First-principles data

When V₃LaO₆ (No. 20) is calculated with r²SCAN+U, the net moment is 0.00 μB/formula unit. When VW₂S₅Te (No. 156) is calculated with rVV10 (remark: another spin order may be lower), the net moment is 0.83 μB/formula unit. When MgEuSb (No. 139) is calculated with r2SCAN meta-GGA (remark: another spin order may be lower), the net moment is 7.06 μB/formula unit. When Sr19Cu19O41 (Cmmm) is calculated with r2SCAN meta-GGA, the net moment is 0.54 μB/formula unit. We ran r2SCAN meta-GGA on AlZnN (No. 1) and found that its net moment is 0.00 μB/formula unit. We ran r2SCAN meta-GGA on BeCu₄Dy (No. 187) (remark: 4f moments left out) and found that its net moment is 0.00 μB/formula unit. When Rb2LaPuO6 (Fm-3m) is calculated with r2SCAN meta-GGA, the net moment is 0.00 μB/formula unit. When Sm2Te3 (Immm) is calculated with r²SCAN+rVV10 (remark: 4f moments left out), the net moment is 0.00 μB/formula unit.